Simulation summary

Formula & Symmetry & Functional & Result \\
\hline
CrRu & Cmmm & DFT (r2SCAN) & Cr 3d orbital occupancy per atom 5.0; occupied Cr 3d band centre relative to E$_F$ -2.19 eV; Ru 4d orbital occupancy per atom 7.3; occupied Ru 4d band centre relative to E$_F$ -2.83 eV \\
BiZrSbO$_6$ & P$\bar{3}$1c & DFT (r2SCAN) & Bi 6s orbital occupancy per atom 1.8; band center ε_6s − E$_{VBM}$ of occupied Bi states -8.46 eV; Bi 6p orbital occupancy per atom 1.2; band center ε_6p − E$_{VBM}$ of occupied Bi states -4.23 eV; Zr 4d orbital occupancy per atom 1.7; band center ε_4d − E$_{VBM}$ of occupied Zr states -3.75 eV \\
Zr$_2$CoGa$_8$ & P4/mmm & DFT (r2SCAN) & Zr 4d orbital occupancy per atom 3.3; occupied Zr 4d band centre relative to E$_F$ -2.97 eV; Co 3d orbital occupancy per atom 8.0; occupied Co 3d band centre relative to E$_F$ -2.02 eV; Ga 4s orbital occupancy per atom 1.0; occupied Ga 4s band centre relative to E$_F$ -7.00 eV \\
La$_8$Zn$_2$Si & C2/m & DFT (r2SCAN) & La 5d orbital occupancy per atom 2.4; occupied La 5d band centre relative to E$_F$ -1.23 eV; La 4f orbital occupancy per atom 0.1; occupied La 4f band centre relative to E$_F$ -0.83 eV; Zn 3d orbital occupancy per atom 9.9; occupied Zn 3d band centre relative to E$_F$ -7.08 eV \\
Na4Sc3AlS8 & R-3m & DFT (r2SCAN) & Sc 3d orbital occupancy per atom 1.6; Al 3p orbital occupancy per atom 1.7; S 3p orbital occupancy per atom 5.0; band center ε_3p − E$_{VBM}$ of occupied S states -2.01 eV \\
Er$_4$Po$_3$S$_4$ & C2/m & r²SCAN+rVV10 & Er 5d orbital occupancy per atom 1.9; Po 6p orbital occupancy per atom 4.3; band center ε_6p − E$_{VBM}$ of occupied Po states -1.98 eV; S 3p orbital occupancy per atom 4.7; band center ε_3p − E$_{VBM}$ of occupied S states -2.90 eV \\
CuTe2Se2 & C2/c & r²SCAN+rVV10 & Se 4p orbital occupancy per atom 4.5; occupied Se 4p band centre relative to E$_F$ -3.11 eV \\
Fe$_7$GaN$_2$ & Fm$\bar{3}$m & DFT (r2SCAN) & Fe 3d orbital occupancy per atom 6.7; occupied Fe 3d band centre relative to E$_F$ -2.95 eV; Ga 4s orbital occupancy per atom 1.3; occupied Ga 4s band centre relative to E$_F$ -7.95 eV; Ga 4p orbital occupancy per atom 2.7; occupied Ga 4p band centre relative to E$_F$ -3.90 eV \\
La2ScPd2 & P4/mbm & DFT (r2SCAN) & Pd 4d orbital occupancy per atom 9.2; occupied Pd 4d band centre relative to E$_F$ -3.50 eV \\
Ta3Nb2Ir & Cmmm & DFT (r2SCAN) & Ta 5d orbital occupancy per atom 3.9; occupied Ta 5d band centre relative to E$_F$ -2.32 eV; Nb 4d orbital occupancy per atom 4.4; occupied Nb 4d band centre relative to E$_F$ -1.96 eV; Ir 5d orbital occupancy per atom 7.8; occupied Ir 5d band centre relative to E$_F$ -3.84 eV \\
CsSb2 & C2/m & r²SCAN+rVV10 & Cs 5p orbital occupancy per atom 6.0; band center ε_5p − E$_{VBM}$ of occupied Cs states -9.99 eV; Sb 5s orbital occupancy per atom 1.8; band center ε_5s − E$_{VBM}$ of occupied Sb states -9.25 eV; Sb 5p orbital occupancy per atom 3.5; band center ε_5p − E$_{VBM}$ of occupied Sb states -2.68 eV \\
YCu$_2$O$_4$ & C2/c & DFT (r2SCAN) & Y 4d orbital occupancy per atom 1.1; band center ε_4d − E$_{VBM}$ of occupied Y states -3.86 eV; Cu 3d orbital occupancy per atom 9.1; band center ε_3d − E$_{VBM}$ of occupied Cu states -3.18 eV; O 2p orbital occupancy per atom 5.0; band center ε_2p − E$_{VBM}$ of occupied O states -3.53 eV \\
AgAsF$_6$ & R$\bar{3}$ & DFT (r2SCAN) & Ag 4d orbital occupancy per atom 10; band center ε_4d − E$_{VBM}$ of occupied Ag states -0.41 eV; As 4s orbital occupancy per atom 0.6; band center ε_4s − E$_{VBM}$ of occupied As states -10.91 eV; As 4p orbital occupancy per atom 0.9; band center ε_4p − E$_{VBM}$ of occupied As states -7.15 eV \\
MnSe$_2$ & Cmce & r²SCAN+rVV10 & Mn 3d orbital occupancy per atom 5.3; occupied Mn 3d band centre relative to E$_F$ -3.68 eV; Se 4p orbital occupancy per atom 4.5; occupied Se 4p band centre relative to E$_F$ -3.24 eV \\
Ni$_4$O(PO$_4$)$_2$ & P$\bar{1}$ & r²SCAN+U & Ni 3d orbital occupancy per atom 8.2; band center ε_3d − E$_{VBM}$ of occupied Ni states -2.84 eV; P 3p orbital occupancy per atom 1.0; band center ε_3p − E$_{VBM}$ of occupied P states -6.01 eV; O 2p orbital occupancy per atom 5.1; band center ε_2p − E$_{VBM}$ of occupied O states -3.64 eV \\
Cs$_2$CoPdO$_4$ & C2/m & r²SCAN+U+rVV10 & Cs 5p orbital occupancy per atom 5.9; band center ε_5p − E$_{VBM}$ of occupied Cs states -7.65 eV; Co 3d orbital occupancy per atom 6.9; band center ε_3d − E$_{VBM}$ of occupied Co states -4.24 eV; Pd 4d orbital occupancy per atom 8.5; band center ε_4d − E$_{VBM}$ of occupied Pd states -2.02 eV \\
Ba2Cs2Se6U & C2/m, monoclinic & r²SCAN+rVV10 & Cs 5p orbital occupancy per atom 6.0; band center ε_5p − E$_{VBM}$ of occupied Cs states -8.05 eV; Ba 5p orbital occupancy per atom 6.0; band center ε_5p − E$_{VBM}$ of occupied Ba states -12.18 eV; U 6d orbital occupancy per atom 2.9; U 5f orbital occupancy per atom 2.8 \\
Ti$_3$CuIn & C2/m & DFT (r2SCAN) & Ti 3d orbital occupancy per atom 2.9; occupied Ti 3d band centre relative to E$_F$ -1.31 eV; Cu 3d orbital occupancy per atom 9.7; occupied Cu 3d band centre relative to E$_F$ -3.50 eV; In 5s orbital occupancy per atom 1.2; occupied In 5s band centre relative to E$_F$ -6.17 eV \\
Cs$_3$Tl$_3$VI$_8$ & R$\bar{3}$m & r²SCAN+U+rVV10 & Cs 5p orbital occupancy per atom 6.0; band center ε_5p − E$_{VBM}$ of occupied Cs states -8.00 eV; Tl 6s orbital occupancy per atom 2.0; band center ε_6s − E$_{VBM}$ of occupied Tl states -4.30 eV; Tl 6p orbital occupancy per atom 0.9; V 3d orbital occupancy per atom 3.6 \\
C$_{49}$H$_{26}$ & P1 & r²SCAN+rVV10 & C 2p orbital occupancy per atom 3.1; band center ε_2p − E$_{VBM}$ of occupied C states -5.85 eV; H 1s orbital occupancy per atom 0.7; band center ε_1s − E$_{VBM}$ of occupied H states -6.35 eV \\
YbHCl & P4/nmm & DFT (r2SCAN) & Cl 3p orbital occupancy per atom 5.3; band center ε_3p − E$_{VBM}$ of occupied Cl states -6.50 eV \\
Cs$_2$Cu$_2$AuBr$_6$ & C2/m & r²SCAN+rVV10 & Br 4p orbital occupancy per atom 5.5; occupied Br 4p band centre relative to E$_F$ -3.09 eV \\
Sc4AgGa3 & P4/mmm & DFT (r2SCAN) & Ga 4p orbital occupancy per atom 2.6; occupied Ga 4p band centre relative to E$_F$ -2.46 eV \\
GaSe$_2$ & P1 & r²SCAN+rVV10 & Ga 4s orbital occupancy per atom 1.1; band center ε_4s − E$_{VBM}$ of occupied Ga states -7.40 eV; Ga 4p orbital occupancy per atom 1.7; Se 4p orbital occupancy per atom 4.3; band center ε_4p − E$_{VBM}$ of occupied Se states -3.00 eV \\